Ca₆HfS₈ in Fm3̄m by r2SCAN+D3(BJ) -> cell volume V 1415 Å³, number of formula units Z 4